Compound	Symmetry	Case	Theory	Remark	Result
triclinic BaSbF7	P-1	-	r²SCAN	-	electron density-of-states effective mass 0.90 m₀; effective density of states in the conduction band at room temperature 2.1e+19 cm⁻³; energy difference between the first and second conduction bands 0.73 eV; hole effective mass 3.4 m₀; valence-band density-of-states effective mass 11 m₀; N_v at room temperature 8.6e+20 cm⁻³
tetragonal SrCa3Zn2	P4mm	-	r²SCAN	-	width of the photon-energy range with hyperbolic dispersion 0.00 eV; average imaginary part of the interband relative permittivity (800–2500 nm) 25
4H-SiC with an a-LaNbO4 overlayer	-	-	r²SCAN with hybrid band edges	a learned potential made the glass	ΔE_v (barrier for holes) 2.347 eV
tetragonal HfGeSe	P4/nmm	-	r²SCAN	-	real part of the relative permittivity at 633 nm 10; dielectric loss factor ε″ at 633 nm wavelength 10
Sr3LaPd8	R3m	-	r²SCAN	-	Drude plasma energy ħΩ_p 3.02 eV; root mean square (RMS) electron velocity on the Fermi surface 3.18 ×10⁵ m/s; product of resistivity and mean free path 19.7 ×10⁻¹⁶ Ω m²; minimum plasma frequency 2.92 eV; maximum Drude plasma frequency 3.07 eV; best-axis ρλ 19.5 ×10⁻¹⁶ Ω m²
Nb2Zn2Al	Cmmm	-	r²SCAN	-	Nb 4d orbital occupancy per atom 4.6; mean energy of the filled niobium 4d states measured from the Fermi level -2.05 eV; Zn 3d orbital occupancy per atom 9.9; mean energy of the filled zinc 3d states measured from the Fermi level -7.51 eV; Al 3p orbital occupancy per atom 2.5; mean energy of the filled aluminum 3p states measured from the Fermi level -3.24 eV
CrB-type YGe	Cmcm	-0.8% biaxial strain in the (001) plane	r²SCAN	without LO-TO splitting	top zone-centre optical mode 212 cm-1
tetragonal Mn2Fe	I4/mmm	-	r²SCAN	-	Drude plasma energy ħΩ_p 3.25 eV; root mean square (RMS) electron velocity on the Fermi surface 2.67 ×10⁵ m/s; product of resistivity and mean free path 13.0 ×10⁻¹⁶ Ω m²; minimum plasma frequency 0.77 eV; maximum Drude plasma frequency 3.95 eV; best-axis ρλ 8.91 ×10⁻¹⁶ Ω m²
monoclinic Y2ZnRhO6	P21/c	-	r²SCAN	-	maximum sphere-projected spin moment 0.49 μB; E(best non-AM order) − E(best AM order) -5.1 meV per magnetic atom
ZnMn3S4	Pmn21	-	r²SCAN	-	shear modulus 20 GPa; Young modulus 55 GPa
tetragonal MgCoPb	P4/nmm	-	PBEsol	-	elastic constant C33 130.3 GPa; elastic constant C44 9.92 GPa; ν (Hill average) 0.342
monoclinic BaCuCrSe3	P21/m	600 K	r²SCAN	-	lattice thermal conductivity 1.1 W m-1 K-1; lattice contribution to thermal conductivity in the isotopically pure limit 1.1 W m-1 K-1; κ_L at 100 nm grain size 0.90 W m-1 K-1; phonon thermal diffusivity 0.64 mm²/s; C_V 1.75 MJ/(m³ K); heat-capacity-weighted relative anharmonic linewidth (% of phonon frequency) 7.4
Pb deposited on AlN (0001)	-	-	r²SCAN	-	interfacial energy 2.00 J/m2
cubic RuIrZnGe	F-43m	-	r²SCAN	-	average Bader volume of Ru 15.1 Å3; average Bader volume of Ir 17.7 Å3; average Bader volume of Zn 9.5 Å3; average Bader volume of Ge 11.6 Å3
tetragonal Ti2CuAl	P4/mmm	-	r²SCAN	-	density of states at the Fermi level 0.55 per eV per atom
orthorhombic europium thioaluminate	Cccm	-	r²SCAN	-	shear modulus 26.7 GPa; Young modulus 65.9 GPa; ν 0.23; ρ_calc 3.43 g/cc; bulk modulus 39.4 GPa; universal anisotropy index A^U 0.59
monoclinic AuGeSiP3	Cm	-	r²SCAN+rVV10	-	average DOS within approximately ±0.2 eV of the Fermi level 0.094 states/eV per atom
tetragonal LaMg2Pd9	P4/mmm	-	r²SCAN	-	La-5d N(E_F) per eV per La atom 0.52; La-4f N(E_F) per eV per La atom 0.031; Pd-4d N(E_F) per eV per Pd atom 0.77
trigonal ScAlCO	P3m1	carriers: holes	HSE06 with spin-orbit coupling where it matters, at 300 K	-	HSE06 density-of-states hole mass m_dh 1.57 m₀
GaN with an a-Sm0.7Si0.3O1.65 overlayer	-	-	r²SCAN with hybrid band edges	a learned potential made the glass; 4f levels left out	ΔE_v (barrier for holes) 1.199 eV
InSiS3	P-31m	-	r²SCAN+rVV10	-	ρ_calc 3.63 g/cc; E_hull (compound itself excluded from the hull) -1 meV/atom; cohesive energy (E_coh) 4.07 eV atom⁻¹
monoclinic Mn2Hf3S8	C2/m	-	r²SCAN	-	E above hull 40 meV/atom; cohesive energy (E_coh) 5.34 eV atom⁻¹; ρ_calc 5.37 g/cc; formation energy with SOC -1.552 eV atom⁻¹
YInF4	C2/c	on the lattice of ScInF4	DD-RSH-CAM	-	calculated electronic band gap 4.02 eV
SnGeTe2	R3m	-	HSE06 with spin-orbit coupling	-	difference between the minimum direct gap and the fundamental gap (HSE06+SOC) 0.24 eV; valence-band-edge valley splitting calculated with HSE06 0.000 meV; Rashba-like share of the spin pattern at the bottom of the conduction band (HSE06 hybrid functional) 93 %
Rb3(CO3)F	R-3c	-	r²SCAN	-	elastic stiffness C11 47.5 GPa; elastic stiffness C12 20.1 GPa; elastic stiffness C13 22.3 GPa; elastic stiffness C33 39.4 GPa; elastic stiffness C44 11.6 GPa; elastic stiffness C14 0.6 GPa
BN	P-6m2	electrons	r²SCAN + spin-orbit coupling	-	maximum power factor divided by relaxation time at room temperature 38 ×10¹⁰ W/(m K² s); maximum power factor divided by relaxation time at 600 K 110 ×10¹⁰ W/(m K² s); maximum power factor divided by relaxation time at 900 K 160 ×10¹⁰ W/(m K² s)
Ga2AlCrO6	R3	-	r²SCAN+U	-	shear modulus 122 GPa; Young modulus 312 GPa; ν 0.28; ρ_calc 5.56 g/cc; bulk modulus 239 GPa; universal anisotropy index A^U 0.17
C8H9BO5	P-1	-	r²SCAN+rVV10 shifted to the HSE06 gap	-	threshold energy for direct absorption of 1 per micrometer 4.29 eV; calculated excess of the optical onset over the energy gap 0.04 eV; threshold energy for direct absorption of 10 per micrometer 4.31 eV; direct optical absorption coefficient α at λ = 589 nm 0.00 per μm; ideal solar conversion efficiency of a 0.5 micron thick PV cell without phonon-assisted absorption 0.0 %
monoclinic K3La2AcSe6	C2/m	-	r²SCAN+rVV10	-	E above hull 2 meV/atom; cohesive energy (E_coh) 4.70 eV atom⁻¹; ρ_calc 4.66 g/cc; formation energy with SOC -2.094 eV atom⁻¹
monoclinic BiVSbO6	C2/c	(1 1 0)-oriented surface, terminated by VSb over 4 O, from the bulk band edges	HSE06	-	surface IP 6.24 eV
tetragonal TaNb2C2	P4/mbm	-	PET-OMat-S (machine-learned potential)	-	shear modulus (VRH average) 113.7 GPa; isotropic Young's modulus in the Voigt–Reuss–Hill (VRH) scheme 296.3 GPa; elastic constant C11 425.0 GPa; elastic constant C12 205.8 GPa; elastic constant C13 156.7 GPa; elastic constant C33 379.6 GPa
monoclinic Ca2Ag2Au	C2/m	-	r²SCAN	-	ratio of absorption cross-section to particle volume for a small sphere suspended in water at wavelengths of 400 to 700 nm 32 μm²/μm³; ratio of absorption cross-section to particle volume for a small sphere suspended in water at wavelengths of 700 to 1350 nm 6.2 μm²/μm³